DFT results

Task: estimate the r2SCAN result for AlSnSbO6 [#163] (for T = 300 K).
Answer: median free path of the heat carriers 98 nm, median v_g (heat carriers) 3.9 km s⁻¹ and median relaxation time of heat-carrying phonons 21 ps

Q: What does r²SCAN+rVV10 give for BiAlO3 [#148] (for T = 600 K)?
A: The median free path of the heat carriers is 37 nm, the median v_g (heat carriers) is 2.6 km s⁻¹ and the median relaxation time of heat-carrying phonons is 13 ps.

Task: estimate the r2SCAN result for NaInW2O8 (sodium indium tungstate) [#13] (for T = 300 K).
Answer: median free path of the heat carriers 19 nm, median v_g (heat carriers) 2.1 km s⁻¹ and median relaxation time of heat-carrying phonons 8.5 ps

Task: estimate the r²SCAN+rVV10 result for Mg2TeSe [R3m] (at 300 K).
Answer: median free path of the heat carriers 84 nm, median v_g (heat carriers) 2.1 km s⁻¹ and median relaxation time of heat-carrying phonons 42 ps

Q: What does r2SCAN give for Bi2(SeO3)3 (bismuth selenite) [#14] (for T = 300 K)?
A: The median free path of the heat carriers is 16 nm, the median v_g (heat carriers) is 1.6 km s⁻¹ and the median relaxation time of heat-carrying phonons is 8.9 ps.

Task: estimate the r²SCAN+U result for La2CrSbO7 [Imma] (at 600 K).
Answer: median free path of the heat carriers 12 nm, median v_g (heat carriers) 3.2 km s⁻¹ and median relaxation time of heat-carrying phonons 3.2 ps

Q: What does r2SCAN give for AgAl3As2Se2 [#115] (for T = 300 K)?
A: The median free path of the heat carriers is 13 nm, the median v_g (heat carriers) is 1.9 km s⁻¹ and the median relaxation time of heat-carrying phonons is 6.6 ps.

Q: What does r2SCAN give for ZnSnP2 (zinc tin phosphide) [#115] (for T = 300 K)?
A: The median free path of the heat carriers is 480 nm, the median v_g (heat carriers) is 2.7 km s⁻¹ and the median relaxation time of heat-carrying phonons is 170 ps.

Q: What does r2SCAN give for Sr2TiO(PO4)2 [Cc] (at 300 K)?
A: The median free path of the heat carriers is 5.3 nm, the median v_g (heat carriers) is 3.0 km s⁻¹ and the median relaxation time of heat-carrying phonons is 2.2 ps.

Task: estimate the r²SCAN+U+rVV10 result for CsNiI3 [#194] (for T = 300 K).
Answer: median free path of the heat carriers 6.5 nm, median v_g (heat carriers) 1.4 km s⁻¹ and median relaxation time of heat-carrying phonons 3.9 ps

Task: estimate the r2SCAN result for LaTiSbO6 [#149] (for T = 600 K).
Answer: median free path of the heat carriers 6.7 nm, median v_g (heat carriers) 2.8 km s⁻¹ and median relaxation time of heat-carrying phonons 2.5 ps

Task: estimate the r2SCAN result for GdP5 [P21/m] (at 600 K).
Answer: median free path of the heat carriers 35 nm, median v_g (heat carriers) 2.8 km s⁻¹ and median relaxation time of heat-carrying phonons 11 ps